Computed values

crystal, symmetry, system, functional, result, measured
hexagonal ScAuGe, P6_3mc, element: Au, "PBEsol, harmonic", "top-to-bottom frequency ratio of the lowest-lying gap in the PBEsol phonon spectrum (1 when there is no gap) 1.24; E_ZPE from PBEsol phonons 28.0 meV per atom; S_vib (298 K, PBEsol) 109.8 J/(mol K); normalized first moment of the Au partial phonon DOS (PBEsol) 88 cm^-1; average force constant of the Au atoms from DFT-PBEsol 116 N/m; 1D u_rms (Au, 0 K, PBEsol) 0.0343 Å", -
cubic HfOs, Pm-3m, -, "PBEsol, harmonic", "top-to-bottom frequency ratio of the lowest-lying gap in the PBEsol phonon spectrum (1 when there is no gap) 1; E_ZPE from PBEsol phonons 27.0 meV per atom; S_vib (298 K, PBEsol) 70.4 J/(mol K)", -
rock-salt LaTe, -, -, "PBEsol, harmonic", "top-to-bottom frequency ratio of the lowest-lying gap in the PBEsol phonon spectrum (1 when there is no gap) 1.18; E_ZPE from PBEsol phonons 19.0 meV per atom; S_vib (298 K, PBEsol) 90.4 J/(mol K)", -
rutile GeO2, P42/mnm, -, "PBEsol, harmonic", "top-to-bottom frequency ratio of the lowest-lying gap in the PBEsol phonon spectrum (1 when there is no gap) 1.1; E_ZPE from PBEsol phonons 80.8 meV per atom; S_vib (298 K, PBEsol) 42.9 J/(mol K); PBEsol harmonic phonon heat capacity C_V at 298 K 51.9 J/(mol K)", "standard entropy = 39.71 J/(mol K) (tetragonal, 298 K), heat capacity = 50.166 J/(mol K) (crII, 298.15 K)"